Calculated properties

melt-quenched amorphous Te0.87As0.13 by r2SCAN+rVV10 (remark: a learned potential made the glass; this method failed its lab check; its conductivities tend to be low) -> 600 K thermal conductivity by the Allen-Feldman (AF) method 0.144 W/(m·K)